CsGaAsH (P3m1) by GGA-PBEsol => conventional cell volume 95.08 Å³, number of atoms in the cell 4
Li6Sb2Se3S3 (P1) by GGA-PBE => conventional cell volume 311.5 Å³, number of atoms in the cell 14
Y3IrCu2Al3 (No. 189) by PET-OMat-S (machine-learned potential) => conventional cell volume 174.7 Å³, number of formula units Z 1
BaCa3O4 (Pm-3m) by GGA-PBEsol => conventional cell volume 126.1 Å³, number of formula units Z 1, volume per atom 15.76 Å³
Hf4RhGa (P4/mmm) by PET-MAD-S 1.6 (machine-learned potential) => conventional cell volume 114.8 Å³, number of atoms in the cell 6
LaCeH6 (No. 166) by GGA-PBE => conventional cell volume (hexagonal axes, 24 atoms) 249.7 Å³
W6Ag (No. 148) by GGA-PBEsol => conventional cell volume (hexagonal axes) 331.5 Å³, number of atoms in the cell 21
Cd3ZnS3Te (No. 156) by HSE06 => conventional cell volume 210.4 Å³, number of formula units Z 1
Sc6B2InSn (No. 225) by LDA => conventional cell volume 759.6 Å³, number of formula units Z 4, volume per atom 18.99 Å³
CuGaOS (No. 14) by SevenNet-0 (machine-learned potential) (remark: doubtful: it relaxed to a cell whose proportions differ from the given one's by over 8%) => conventional cell volume (Z = 4) 273.2 Å³
Rb2MnI6 (No. 225) by GGA-PBEsol => conventional cell volume (Z = 4) 1354 Å³, volume per atom 37.61 Å³
NaLiSe (No. 216) by SevenNet-l3i5 (machine-learned potential) => conventional cell volume (Z = 4) 273.3 Å³
W2MoSi6 (No. 21) by LDA => conventional cell volume (18 atoms) 235.6 Å³
Sn2Pb9Si5 (No. 160) by PET-OMat-S (machine-learned potential) => conventional cell volume (hexagonal axes) 1409 Å³, number of atoms in the cell 48
Ca5NbO6 (No. 12) by MS-PBEl => conventional cell volume (Z = 2) 324.7 Å³
TlGeI3 (R3m) by PET-OMat-S (machine-learned potential) => conventional cell volume (hexagonal axes, 15 atoms) 695.4 Å³